Calculated properties

InGeTe (R3̄m, No. 166) | r2SCAN+rVV10 | convex hull distance ΔE_hull: 38 meV atom⁻¹ | cohesive energy per atom: 3.32 eV per atom | D(EF): 0.013 per eV per atom | bare linear specific-heat coefficient γb: 0.09 mJ/(mol K²) | calculated density: 5.61 g/cm^3 | formation energy E_f calculated with spin–orbit coupling (SOC): -0.252 eV per atom
Pb6Sb2AsI3 (C2/m) | r2SCAN+rVV10 | convex hull distance ΔE_hull: 3 meV atom⁻¹ | cohesive energy per atom: 2.98 eV per atom | D(EF): 0.007 per eV per atom | bare linear specific-heat coefficient γb: 0.19 mJ/(mol K²) | calculated density: 7.77 g/cm^3 | formation energy E_f calculated with spin–orbit coupling (SOC): -0.276 eV per atom